Calculated properties

According to DFT-HSE06, silver iridium sulfide (AgIrS2) (space group R-3m) has a unit-cell volume (hexagonal axes) of 211.1 Å³ and a number of formula units Z of 3.
According to r2SCAN+D3(BJ), V2Se3SH2 (space group Cm) has a unit-cell volume of 463.6 Å³, a number of atoms in the cell of 32 and a volume per atom of 14.49 Å³.
At the DFT-r2SCAN level, Hg3S2I2 (space group R-3m) shows a unit cell volume (hexagonal axes) of 716.1 Å³ and a number of formula units Z of 3.
At the DFT-PBEsol level, TaAlPbSrO6 (space group F-43m) shows a conventional cell volume of 475.5 Å³ and a number of atoms in the cell of 40.
At the DFT-r2SCAN level, Li2CaPH (space group P4/mmm) shows a cell volume V of 75.65 Å³, a number of formula units Z of 1 and a volume per atom of 15.13 Å³.
At the DFT-r2SCAN level, Na2Sr2Hg intermetallic (space group P4/nmm) shows a unit cell volume (10 atoms) of 384.9 Å³.
At the DFT-PBEsol level, strontium copper tin silicide (SrCuSn2Si) (space group I4mm) shows a unit cell volume of 224.2 Å³ and a number of atoms in the cell of 10.
At the DFT-PBEsol level, NiLi8 intermetallic (space group I4/mmm) shows a cell volume V (18 atoms) of 299.2 Å³.
According to DFT-r2SCAN, calcium gold silicide (Ca8Au3Si12) (space group Amm2) has a cell volume V of 1001 Å³ and a number of formula units Z of 2.
According to DFT-PBEsol, Ti3VMn4 intermetallic (space group P4/mmm) has a unit cell volume (8 atoms) of 98.83 Å³.
At the PET-OMat-S (machine-learned potential) level, chromium germanide (Cr3Ge) (space group P6_3/mmc) shows a volume of the conventional unit cell (Z = 2) of 98.30 Å³.
At the DFT-r2SCAN level, Pr3Ni6Ga2 intermetallic (space group Im-3m) shows a cell volume of 741.0 Å³ and a number of formula units Z of 4.
At the SevenNet-0 (machine-learned potential) level, layered perovskite RuSr2O4 (space group I4/mmm) shows a unit-cell volume of 197.5 Å³ and a number of atoms in the cell of 14.
At the PET-OMat-S (machine-learned potential) level, Hf3TiC2N2 (space group Cmmm) shows a cell volume of 186.2 Å³, a number of atoms in the cell of 16 and a volume per atom of 11.63 Å³.
According to DFT-r2SCAN, cerium manganese silicide (Ce3Mn4Si4) (space group Immm) has a unit cell volume (Z = 2) of 418.7 Å³.
According to DFT-PBEsol, lithium lead selenide (Li2Pb2Se3) (space group C2/m) has a unit cell volume of 344.4 Å³, a number of atoms in the cell of 14 and a volume per atom of 24.60 Å³.